Calculated properties

Pd$_3$TiMg$_2$ in Cmmm, no. 65 | r²SCAN | electronic DOS at the Fermi energy: 0.62 per eV per atom
Au$_4$Mg$_2$YCa in R-3m, no. 166 | r²SCAN | electronic DOS at the Fermi energy: 0.53 per eV per atom